Simulation summary

At the r2SCAN+U level, TaV2O6(PO4) [No. 85] shows a cell volume (Z = 2) of 338.5 Å³.
At the r2SCAN meta-GGA level, α-magnesium sesquicarbide shows a unit cell volume of 125.3 Å³, a number of atoms in the cell of 10 and a volume per atom of 12.53 Å³.